Computed values

G0W0@r2SCAN run on triclinic calcium indium niobium oxide Ca10InNb5O24 (P-1, #2), start: r²SCAN, carriers: electrons finished: minimum eigenvalue of the G0W0 electron effective mass tensor = 0.81 mₑ, assured DOS mass m_d* for electrons from G₀W₀ = 2.29 mₑ, G₀W₀ conduction-band complexity factor = 2.8, assured Fermi surface complexity factor for electrons from G0W0 = 2.3
G0W0@r2SCAN run on orthorhombic InSbS3 (Pnma, #62), start: r²SCAN, carriers: electrons finished: minimum eigenvalue of the G0W0 electron effective mass tensor = 0.21 mₑ, G₀W₀ conduction-band effective mass in the heavy-mass direction = 1.92 mₑ, assured DOS mass m_d* for electrons from G₀W₀ = 0.91 mₑ, G₀W₀ conduction-band complexity factor = 2.7, assured Fermi surface complexity factor for electrons from G0W0 = 2.7